formula, symmetry, theory, result
F2In2O5Sr3, "I4/mmm, no. 139", r2SCAN, volume of the unit cell 370.8 Å³; number of formula units Z 2
Ag2Au2Se4Si, "C2, no. 5", r2SCAN+rVV10, volume of the unit cell (18 atoms) 411.8 Å³
C3OTa2Ti2, "R-3m, no. 166", r2SCAN, "cell volume V (hexagonal axes, Z = 3) 254.4 Å³"
CaMg2NSb, "P4/mmm, no. 123", PBEsol, unit-cell volume 91.44 Å³; number of formula units Z 1
inverse perovskite OSnYb3, -, r2SCAN, conventional cell volume (Z = 1) 107.8 Å³; volume per atom 21.55 Å³
Al5Si3, "Cmmm, no. 65", HSE06, volume of the conventional unit cell 247.2 Å³; number of atoms in the cell 16
Ge4ScZr, "F-43m, no. 216", MACE-MPA-0 (machine-learned potential), unit cell volume 456.0 Å³; number of atoms in the cell 24
CCo2Nd2Si, "Immm, no. 71", r2SCAN, cell volume 212.9 Å³; number of atoms in the cell 12; volume per atom 17.74 Å³
HIMgS, "P63mc, no. 186", r2SCAN, unit cell volume 188.6 Å³; number of atoms in the cell 8
F, "Cmce, no. 64", LDA, unit cell volume (8 atoms) 78.01 Å³; volume per atom 9.752 Å³
BiGaO6S, "P312, no. 149", MACE-MPA-0 (machine-learned potential), conventional cell volume (Z = 1) 103.2 Å³
BaI2, "P4/nmm, no. 129", HSE06, unit cell volume 268.9 Å³; number of atoms in the cell 6
AgCoCu2, "R-3m, no. 166", EAM (force field), volume of the unit cell (hexagonal axes) 160.4 Å³; number of formula units Z 3; volume per atom 13.37 Å³
Ni2RuAl2, I4/mmm, r2SCAN, volume of the conventional unit cell (Z = 2) 121.7 Å³
Al2Cu2O5, "Pna21, no. 33", r2SCAN, cell volume V (36 atoms) 334.4 Å³
CN2Ta3, "Amm2, no. 38", optB86b-vdW, unit cell volume (Z = 2) 140.1 Å³
In2Ga4N3As3, P3m1, PBE, unit cell volume 212.1 Å³; number of formula units Z 1; volume per atom 17.68 Å³
Be5Cu, "F-43m, no. 216", r2SCAN, cell volume (Z = 4) 203.2 Å³
TiNi2Cu, P4/mmm, MACE-MPA-0 (machine-learned potential), unit cell volume 49.82 Å³; number of formula units Z 1
Sb3GaSe2S2Te2, Cm, r2SCAN+D4, unit-cell volume 551.2 Å³; number of formula units Z 2
Heusler AlNbRu2, -, LDA, volume of the unit cell 224.7 Å³; number of formula units Z 4; volume per atom 14.04 Å³
CrPd3Rh5, Imm2, PBEsol, volume of the unit cell (Z = 2) 244.8 Å³
β-GaS, "P63/mmc, no. 194", rVV10, volume of the conventional unit cell (8 atoms) 179.5 Å³
lacunar spinel AlMo4S8, "F-43m, no. 216", AM05, unit cell volume 904.9 Å³; number of atoms in the cell 52; volume per atom 17.40 Å³
FNb3O7, "Cmm2, no. 35", r2SCAN, unit cell volume 316.8 Å³; number of formula units Z 2
CCuNb2, "R-3m, no. 166", optB88-vdW, cell volume V (hexagonal axes) 168.2 Å³; number of atoms in the cell 12
Ag2Zn(CO3)2, R-3, HSE06, unit cell volume (hexagonal axes) 375.2 Å³; number of formula units Z 3
YAl2N3, P-3m1, PBE, conventional cell volume (6 atoms) 63.18 Å³; volume per atom 10.53 Å³
LiRh2NiC, P4/mmm, PBEsol, unit cell volume 58.53 Å³; number of formula units Z 1
CoMnNiW, "Fmmm, no. 69", LDA, unit-cell volume 358.8 Å³; number of formula units Z 8
Cu3Mo2O9, "P-1, no. 2", r2SCAN+U, cell volume 375.2 Å³; number of atoms in the cell 28
Na2O8Sr7, "P-3m1, no. 164", r2SCAN+rVV10, unit-cell volume 555.9 Å³; number of atoms in the cell 34